DFT results

Crystal	Symmetry	Method	Result
V<sub>4</sub>SiC<sub>3</sub>	P6<sub>3</sub>/mmc	DFT-r2SCAN	unit cell volume (Z = 2) 161.3 Å³; volume per atom 10.08 Å³
SiSe2	I-42d	DFT-r2SCAN	unit cell volume (12 atoms) 317.5 Å³; volume per atom 26.46 Å³
Bi<sub>2</sub>AlI<sub>5</sub>	P2<sub>1</sub>/m	r2SCAN+D4	unit cell volume 696.5 Å³; number of formula units Z 2
Ca2RuPtSn4	Amm2	DFT-r2SCAN	unit cell volume (Z = 2) 360.2 Å³
ordered BiSbS<sub>0.5</sub>TeSe<sub>1.5</sub>	Cm	PBE+D3(BJ)	unit cell volume (20 atoms) 570.1 Å³; volume per atom 28.51 Å³
rock-salt lead selenide	Fm-3m	MACE-MPA-0 (a learned potential that was trained on PBE), at its own relaxed structure and not DFT's	unit cell volume (8 atoms) 241.7 Å³
VMo2CoP4	P-3m1	DFT-r2SCAN	unit cell volume 108.6 Å³; number of atoms in the cell 8
Pb3ZrHfTiO9	Pm	MACE-MPA-0+D3(BJ) (machine-learned potential)	unit cell volume (Z = 1) 209.9 Å³
Bi<sub>2</sub>Sn<sub>2</sub>Te<sub>5</sub>	P-3m1	HSEsol	unit cell volume (Z = 1) 293.1 Å³
Ba<sub>2</sub>AuZnN	P2<sub>1</sub>/m	r2SCAN+rVV10	unit cell volume 258.8 Å³; number of formula units Z 2
TiCrN<sub>2</sub>	P4/mmm	DFT-PBEsol	unit cell volume (4 atoms) 35.74 Å³
In2Ga2SbP3	Fmm2	DFT-PBEsol	unit cell volume (32 atoms) 786.7 Å³
cesium hexafluorohafnate	P-3m1	HSEsol	unit cell volume (9 atoms) 173.0 Å³; volume per atom 19.22 Å³
BaSrInGaAl<sub>2</sub>	Imm2	PET-OMat-S (machine-learned potential)	unit cell volume 695.4 Å³; number of formula units Z 4
TaP2	C2/m	PET-OMat-S+D3(BJ) (machine-learned potential)	unit cell volume 185.8 Å³; number of atoms in the cell 12; volume per atom 15.48 Å³
niobium nitride	I4<sub>1</sub>md	DFT-PBE	unit cell volume 89.05 Å³; number of formula units Z 4; volume per atom 11.13 Å³